Simulation summary

Q: What does PBE give for ordered Cd0.75Hg0.25S (space group Cm, monoclinic) (remark: doubtful: it includes the strain energy of another functional's geometry)?
A: The E_form is -0.52 eV/atom.